Computed values

NaCr3O8 in No. 12, at 300 K by r2SCAN+U -> κph ∥ a 1.9 W/mK, b-axis lattice thermal conductivity 4.4 W/mK, lattice thermal conductivity along the c axis 1.3 W/mK
TiGeSi in No. 123 by r²SCAN -> mass per unit volume 5.448 g/cm³, mean distance to the closest neighbouring atom 2.677 angstrom, a 3.274 angstrom, unit-cell edge length c 8.451 angstrom, average nearest-neighbor distance at the 10-coordinate Ti site 2.733 angstrom